Calculated properties

cubic perovskite SrFeO3; r²SCAN, quasi-harmonic to first order, at constant pressure, with the electrons' part, if any; heat capacity at constant pressure at 300 K (r2SCAN): 109.0 J/(mol K)
Ca2Ge3O8 (C2/m); r²SCAN, quasi-harmonic to first order, at constant pressure, with the electrons' part, if any; heat capacity at constant pressure at 300 K (r2SCAN): 240 J/(mol K)
FeAlN2 (Pna21); r²SCAN, quasi-harmonic to first order, at constant pressure, with the electrons' part, if any; heat capacity at constant pressure at 300 K (r2SCAN): 68.0 J/(mol K)
RhBO3 (R-3c); r²SCAN, quasi-harmonic to first order, at constant pressure, with the electrons' part, if any; heat capacity at constant pressure at 300 K (r2SCAN): 74.0 J/(mol K)
AlSiTe3 (P-31m); r²SCAN+rVV10, quasi-harmonic to first order, at constant pressure, with the electrons' part, if any; heat capacity at constant pressure at 300 K (r2SCAN): 116.0 J/(mol K)
Cu2NiSnO4 (P2/m); r²SCAN, quasi-harmonic to first order, at constant pressure, with the electrons' part, if any; heat capacity at constant pressure at 300 K (r2SCAN): 158.4 J/(mol K)
NiZr(BO3)2 (R-3); r²SCAN, quasi-harmonic to first order, at constant pressure, with the electrons' part, if any; heat capacity at constant pressure at 300 K (r2SCAN): 159 J/(mol K)
ReRuAlSi2 (I4mm); r²SCAN, quasi-harmonic to first order, at constant pressure, with the electrons' part, if any; heat capacity at constant pressure at 300 K (r2SCAN): 108.0 J/(mol K)
G-phase Zr6Co16Ge7; r²SCAN, quasi-harmonic to first order, at constant pressure, with the electrons' part, if any; heat capacity at constant pressure at 300 K (r2SCAN): 687 J/(mol K)
CrGeO4 (Cmmm); r²SCAN, quasi-harmonic to first order, at constant pressure, with the electrons' part, if any; heat capacity at constant pressure at 300 K (r2SCAN): 107.4 J/(mol K)
Na19Sm13Bi8O40 (P1); r²SCAN+rVV10, quasi-harmonic to first order, at constant pressure, with the electrons' part, if any; heat capacity at constant pressure at 300 K (r2SCAN): 1720 J/(mol K)
Sc2MgN (Pmmn); r²SCAN, quasi-harmonic to first order, at constant pressure, with the electrons' part, if any; heat capacity at constant pressure at 300 K (r2SCAN): 87.6 J/(mol K)
Co (Fm-3m); r²SCAN, quasi-harmonic to first order, at constant pressure, with the electrons' part, if any; heat capacity at constant pressure at 300 K (r2SCAN): 23.6 J/(mol K); vs experiment: Co (hexagonal, P63/mmc): heat capacity = 24.4 J/(mol K)
Mn2VO5 (C2/c); r²SCAN, quasi-harmonic to first order, at constant pressure, with the electrons' part, if any; heat capacity at constant pressure at 300 K (r2SCAN): 154.4 J/(mol K)
BiRuSe (P2_1/c); r²SCAN+rVV10, quasi-harmonic to first order, at constant pressure, with the electrons' part, if any; heat capacity at constant pressure at 300 K (r2SCAN): 71.1 J/(mol K)
L10 NiCu; r²SCAN, quasi-harmonic to first order, at constant pressure, with the electrons' part, if any; heat capacity at constant pressure at 300 K (r2SCAN): 49.0 J/(mol K); vs experiment: Cu0.5Ni0.5 (alloy, Fm-3m): heat capacity = 24 J/(mol K) (nominal 50/50 alloy)